When Cd2STe (space group I41/amd) is calculated with DFT-HSE06, the formation energy per atom is -0.47 eV atom⁻¹. We ran r²SCAN + SOC on positive charge carriers (holes) in Ba2 N1 O3 P1 (space group Pnma) and found that its S at carrier concentration 1e+18 cm⁻³ and T = 900 K is 773 μV/K, its S at carrier concentration 1e+19 cm⁻³ and T = 900 K is 575 μV/K, its S at carrier concentration 1e+20 cm⁻³ and T = 900 K is 377 μV/K and its S at carrier concentration 1e+21 cm⁻³ and T = 900 K is 186 μV/K.